First-principles data

Within the RPA on formation and cohesion (on r²SCAN's orbitals), LiBaN (P42/mmc) is found to have a formation energy in the random phase approximation of -0.458 eV atom⁻¹ and a cohesive energy in the random-phase approximation of 3.12 eV atom⁻¹. Cu2Al2TeS3 (C2, monoclinic) was studied in r2SCAN meta-GGA, where its magnitude of e²qQ/h at the Al site equals 1.30 MHz, its highest Al NQR frequency equals 0.356 MHz, its EFG tensor eigenvalue Vzz for Te equals -16.8 ×10²¹ V/m² and its ηQ(Te) equals 0.85.